Task: estimate the r²SCAN with independent particles and HSE06's gap, where absorption reaches 1 per μm result for AgMoO<sub>2</sub>(AsO<sub>4</sub>) [No. 19] (remark: by direct transitions alone, 0.09 eV above the indirect gap).
Answer: threshold energy hν for an absorption coefficient of 1 per micron 3.46 eV

Task: estimate the r2SCAN result for La<sub>2</sub>ThIr<sub>3</sub>Cd<sub>3</sub> [No. 38].
Answer: volume per atom 22.9 Å³/atom